Compound  Space group  Functional  Result
GdThAu2  Pmn21  r²SCAN  unit cell volume (Z = 2) 203.3 Å³
LaSbO4  C2/c, #15  MACE-MPA-0+D3(BJ) (machine-learned potential)  unit-cell volume (Z = 4) 335.9 Å³; volume per atom 14.00 Å³